DFT results

trigonal BaAg$_{2}$MgV$_{2}$O$_{8}$ (P$\bar{3}$), (0001) facet, top layer half a plane of Ba, then O, from the bulk band edges
functional: HSE06
surface IP: 5.9 eV